CoCu47Sn16 (Cm), dilute Co impurity; r2SCAN meta-GGA; heat of solution of the dopant: 0.49 eV; heat of solution of the dopant at saturation: 0.49 eV; change of volume by one atom of the dopant: -0.9 Å³; binding energy of the dopant with a vacancy: -0.02 eV
Sc15RuGe32 (Cm), dilute Ru solute; r2SCAN meta-GGA (remark: with the Ru on Ge); heat of solution of the dopant: 0.52 eV; heat of solution of the dopant at saturation: 1.49 eV; change of volume by one atom of the dopant: -0.8 Å³; binding energy of the dopant with a vacancy: 0.57 eV